Calculated properties

r2SCAN predicts that Nb₂LaNaO₇ [I4̄m2] has a m_e* of 0.57 m₀.